Simulation summary

At the r²SCAN level, the scandium zirconium silicide Sc<sub>3</sub>ZrSi<sub>4</sub> [Pmm2] shows a volume of the conventional unit cell of 143.6 Å³, a number of atoms in the cell of 8 and a volume per atom of 17.95 Å³.
According to vdW-DF2, kesterite CZTSe has a volume of the conventional unit cell (16 atoms) of 422.5 Å³.
According to SCAN, intermetallic TaNiAl<sub>2</sub> [I4/mmm] has a volume of the conventional unit cell of 114.0 Å³ and a number of formula units Z of 2.
At the LDA level, Pd2Cd3 [P-3m1] shows a volume of the conventional unit cell (5 atoms) of 91.73 Å³.
According to GGA-PBEsol, CuGeAsS [R3m] has a volume of the conventional unit cell (hexagonal axes) of 236.6 Å³ and a number of formula units Z of 3.
At the r²SCAN level, G-phase Zr<sub>6</sub>Co<sub>16</sub>Ge<sub>7</sub> shows a volume of the conventional unit cell (Z = 4) of 1550 Å³.
At the GGA-PBEsol level, ScAlO<sub>3</sub> (scandium aluminate) [Cm] shows a volume of the conventional unit cell of 213.3 Å³ and a number of atoms in the cell of 20.
At the PET-OMat-S (machine-learned potential) level, intermetallic YAg<sub>2</sub>Al [Fm-3m] shows a volume of the conventional unit cell of 319.3 Å³ and a number of atoms in the cell of 16.